Calculated properties

Within r2SCAN, orthorhombic Na<sub>2</sub>AuAs (Cmcm) is found to have an isochoric thermal pressure coefficient γ<sub>V</sub> at room temperature from r²SCAN of 2.86 MPa/K. tetragonal strontium disulfide (SrS<sub>2</sub>) (I4/mcm) was studied in r2SCAN, where its isochoric thermal pressure coefficient γ<sub>V</sub> at room temperature from r²SCAN equals 2.24 MPa/K and its r2SCAN adiabatic barocaloric coefficient dT/dp at room temperature equals 8.2 K/GPa. orthorhombic ScZr (Pmmn) was studied in r2SCAN, where its isochoric thermal pressure coefficient γ<sub>V</sub> at room temperature from r²SCAN equals 1.49 MPa/K.